First-principles data

## bismuth molybdenum nitride (BiMoN3) (Cmcm, no. 63), -3% biaxial strain in the (001) plane
DFT-PBEsol results
lowest optical phonon at the zone centre (negative if imaginary): 61.04 cm⁻¹

## silver tin antimonide (Ag5SnSb) (P4/mmm, no. 123)
DFT-r2SCAN results
computed band gap: 0.00 eV

## titanium vanadium boride (TiV3B4) (Pmm2, no. 25)
DFT-PBEsol results
net magnetic moment: 0.00 μB per atom

## MoTe2 on HgI2
r2SCAN+rVV10 with HSE06 band edges results
electron barrier from the lower sheet into the upper: 0.133 eV

## Mg3Al7Si4O22 (Amm2, no. 38)
DFT-r2SCAN results
nearest neighbours (Si–O): 1.58 Å
nearest neighbours (Al–O): 1.67 Å
nearest neighbours (Mg–O): 1.98 Å

## CsNaRhCl6 (P312)
r2SCAN+rVV10 results
volume: 32.0 Å³ per atom

## cesium scandium vanadium bromide (CsScVBr6) (P312, no. 149)
r2SCAN + SOC results
orbital moments (spins along c, V): -0.008 μB
orbital moments (spins along [1 −1 0], V): -0.009 μB

## intermetallic CaMg4Ir (Pmma, no. 51)
DFT-r2SCAN results
formation energy: -0.27 eV per atom